First-principles data

## Au3La2Pt (space group Pmm2, No. 25)
r²SCAN results
optical reflectivity R at 450 nm: 43 %
optical reflectivity R at 550 nm: 35 %
optical reflectivity R at 633 nm: 46 %
optical reflectivity R at 650 nm: 48 %

## GdNi2P2 (space group I4/mmm, No. 139)
r²SCAN results
optical reflectivity R at 450 nm: 43 %
optical reflectivity R at 550 nm: 47 %
optical reflectivity R at 633 nm: 48 %
optical reflectivity R at 650 nm: 48 %

## CuHf3Rh2Zn3 (space group P-62m, No. 189)
r²SCAN results
optical reflectivity R at 450 nm: 54 %
optical reflectivity R at 550 nm: 50 %
optical reflectivity R at 633 nm: 52 %
optical reflectivity R at 650 nm: 53 %

## IrMgRhTa (space group F-43m, No. 216)
r²SCAN results
optical reflectivity R at 450 nm: 41 %
optical reflectivity R at 550 nm: 43 %
optical reflectivity R at 633 nm: 49 %
optical reflectivity R at 650 nm: 49 %

## AgC2GaTi4 (space group P63/mmc, No. 194)
r²SCAN results
optical reflectivity R at 450 nm: 45 %
optical reflectivity R at 550 nm: 45 %
optical reflectivity R at 633 nm: 43 %
optical reflectivity R at 650 nm: 44 %

## Ca2LaSi6 (space group P6/mmm, No. 191)
r²SCAN results
optical reflectivity R at 450 nm: 42 %
optical reflectivity R at 550 nm: 58 %
optical reflectivity R at 633 nm: 70 %
optical reflectivity R at 650 nm: 71 %

## AlAuY4Zn2 (space group R-3m, No. 166)
r²SCAN results
optical reflectivity R at 450 nm: 51 %
optical reflectivity R at 550 nm: 50 %
optical reflectivity R at 633 nm: 49 %
optical reflectivity R at 650 nm: 50 %

## AuHf2Mn (space group P4/mmm, No. 123)
r²SCAN results
optical reflectivity R at 450 nm: 39 %
optical reflectivity R at 550 nm: 46 %
optical reflectivity R at 633 nm: 54 %
optical reflectivity R at 650 nm: 56 %

## Ir2LaZn5 (space group Immm, No. 71)
r²SCAN results
optical reflectivity R at 450 nm: 56 %
optical reflectivity R at 550 nm: 62 %
optical reflectivity R at 633 nm: 67 %
optical reflectivity R at 650 nm: 68 %

## Mg2PPd8 (space group P4/mmm, No. 123)
r²SCAN results
optical reflectivity R at 450 nm: 55 %
optical reflectivity R at 550 nm: 59 %
optical reflectivity R at 633 nm: 62 %
optical reflectivity R at 650 nm: 62 %

## In3SrZn (space group Cmcm, No. 63)
r²SCAN results
optical reflectivity R at 450 nm: 67 %
optical reflectivity R at 550 nm: 57 %
optical reflectivity R at 633 nm: 60 %
optical reflectivity R at 650 nm: 61 %

## Mo5TaW4 (space group P4/mmm, No. 123)
r²SCAN results
optical reflectivity R at 450 nm: 55 %
optical reflectivity R at 550 nm: 54 %
optical reflectivity R at 633 nm: 58 %
optical reflectivity R at 650 nm: 59 %